DFT-r2SCAN run on Sr-Y compound SrY (space group P-3m1) finished: volume of the conventional unit cell (4 atoms) = 168.3 Å³
rVV10 run on alpha-quartz GeO2 (space group P3121) finished: unit cell volume (9 atoms) = 123.8 Å³